{"compound": "Pb3CdSeTe3", "space_group": "Amm2", "method": "LDA", "volume of the unit cell (Z = 2) [Å³]": 484.4}
{"compound": "Al2PAs", "space_group": "C2", "method": "GFN1-xTB (tight binding)", "volume of the unit cell (24 atoms) [Å³]": 515.0, "volume per atom [Å³]": 21.46}
{"compound": "CaY2Te3", "space_group": "P-3m1, No. 164", "method": "r2SCAN+rVV10", "volume of the unit cell [Å³]": 179.5, "number of atoms in the cell": 6, "volume per atom [Å³]": 29.92}
{"compound": "CoCu2In2", "space_group": "P3m1, No. 156", "method": "HSE06", "remark": "doubtful", "volume of the unit cell (Z = 1) [Å³]": 85.62}
{"compound": "In3Ir2Ag", "space_group": "P4/mmm, No. 123", "method": "HSE06", "volume of the unit cell [Å³]": 107.4, "number of formula units Z": 1}
{"compound": "BaCa2F6", "space_group": "I4/mmm, No. 139", "method": "r2SCAN", "volume of the unit cell [Å³]": 276.8, "number of atoms in the cell": 18}
{"compound": "Ca3TaCAs2", "space_group": "P-6m2", "method": "MACE-MPA-0 (machine-learned potential)", "volume of the unit cell (Z = 1) [Å³]": 159.2}
{"compound": "BeGaSiP3", "space_group": "C2, No. 5", "method": "r2SCAN+rVV10", "volume of the unit cell (144 atoms) [Å³]": 2547}
{"compound": "SmIn2Ga3O9", "space_group": "P63cm, No. 185", "method": "r2SCAN", "volume of the unit cell [Å³]": 357.6, "number of atoms in the cell": 30}
{"compound": "Mn3FePd2Ni6", "space_group": "Pmm2", "method": "r2SCAN", "volume of the unit cell [Å³]": 147.2, "number of formula units Z": 1, "volume per atom [Å³]": 12.26}
{"compound": "La2Hf2O5Se2", "space_group": "I4/mmm, No. 139", "method": "LDA", "volume of the unit cell (22 atoms) [Å³]": 388.6}
{"compound": "BaMgOTe", "space_group": "R3m, No. 160", "method": "PBE", "volume of the unit cell (hexagonal axes, 12 atoms) [Å³]": 308.9, "volume per atom [Å³]": 25.74}
{"compound": "YNi4In", "space_group": "F-43m", "method": "PET-OMat-S (machine-learned potential)", "volume of the unit cell (24 atoms) [Å³]": 348.3}
{"compound": "V6MoWMn8", "space_group": "Fmmm, No. 69", "method": "PET-OMat-S (machine-learned potential)", "volume of the unit cell [Å³]": 786.2, "number of formula units Z": 4}
{"compound": "TiMnAs", "space_group": "P-62m, No. 189", "method": "PET-OMat-S (machine-learned potential)", "volume of the unit cell [Å³]": 127.1, "number of atoms in the cell": 9}
{"compound": "CaCdPH", "space_group": "P63mc, No. 186", "method": "r2SCAN", "volume of the unit cell [Å³]": 152.7, "number of formula units Z": 2}
{"compound": "CaZnMg2O4", "space_group": "Pmm2, No. 25", "method": "r2SCAN", "volume of the unit cell [Å³]": 84.39, "number of atoms in the cell": 8}
{"compound": "Ga2AlP3", "space_group": "P3m1, No. 156", "method": "PBEsol", "volume of the unit cell [Å³]": 242.8, "number of formula units Z": 2, "volume per atom [Å³]": 20.23}
{"compound": "tungsten mononitride", "space_group": "Fm-3m, No. 225", "method": "LDA", "volume of the unit cell (8 atoms) [Å³]": 78.70}
{"compound": "TaPt3", "space_group": "P63/mmc", "method": "PBE", "volume of the unit cell [Å³]": 127.4, "number of formula units Z": 2}
{"compound": "CaLaRh2", "space_group": "P4/mmm", "method": "OFR2", "volume of the unit cell [Å³]": 83.82, "number of formula units Z": 1}
{"compound": "Ag2ZrGa", "space_group": "Pmma", "method": "r2SCAN", "volume of the unit cell [Å³]": 1464, "number of atoms in the cell": 80}
{"compound": "rhombohedral LaAlO3", "space_group": "R-3c", "method": "optB88-vdW", "volume of the unit cell (hexagonal axes) [Å³]": 331.5, "number of atoms in the cell": 30}
{"compound": "Ba2SnPbO6", "space_group": "R3", "method": "TM", "volume of the unit cell (hexagonal axes, 30 atoms) [Å³]": 503.4, "volume per atom [Å³]": 16.78}